| compound | space group | system | method | remark | result |
|---|---|---|---|---|---|
| aluminum oxide chloride (AlOCl) | Pmmn | electrons in the conduction band | HSE06+SOC | - | thermopower at 300 K for a doping level of 1e+18 cm⁻³ -371 μV/K; thermopower at 300 K for a doping level of 1e+19 cm⁻³ -184 μV/K; thermopower at 300 K for a doping level of 1e+20 cm⁻³ -54 μV/K |
| MgZnSi2P4 | I-4 | electrons | r2SCAN+SOC | - | thermopower at 300 K for a doping level of 1e+18 cm⁻³ -362 μV/K; thermopower at 300 K for a doping level of 1e+19 cm⁻³ -177 μV/K; thermopower at 300 K for a doping level of 1e+20 cm⁻³ -69 μV/K; thermopower at 300 K for a doping level of 1e+21 cm⁻³ -33 μV/K |
| yttrium disulfide (YS$_{2}$) | C2/m | holes | r2SCAN+SOC | - | thermopower at 300 K for a doping level of 1e+18 cm⁻³ 620 μV/K; thermopower at 300 K for a doping level of 1e+19 cm⁻³ 422 μV/K; thermopower at 300 K for a doping level of 1e+20 cm⁻³ 230 μV/K; thermopower at 300 K for a doping level of 1e+21 cm⁻³ 84 μV/K |
| ZnPd$_{2}$PtO$_{6}$ | Cmmm | electrons in the conduction band | r2SCAN+SOC | The undoped crystal's own electrons and holes change the coefficient by 10 μV/K or more up to 10²⁰ per cm³ at 300 K, up to 10²¹ at 600 K and up to 10²¹ at 900 K, and the second set's often at heavier doping and lower temperature too. Those values, of which some even have their sign reversed, hang on the overlap, and on giving electrons and holes the same relaxation time. r2SCAN can close a real gap | thermopower at 300 K for a doping level of 1e+18 cm⁻³ 76 μV/K; thermopower at 300 K for a doping level of 1e+19 cm⁻³ 67 μV/K; thermopower at 300 K for a doping level of 1e+20 cm⁻³ -33 μV/K; thermopower at 300 K for a doping level of 1e+21 cm⁻³ -89 μV/K |